Calculated properties

* Hf2Ta2S5Se3 (P3m1, trigonal), under an applied pressure of 6 GPa: r2SCAN+D3(BJ) volumetric change -10.37 %
* Sc2In3Ga2N7 (I4mm), at 4 GPa: r²SCAN volumetric change -1.907 %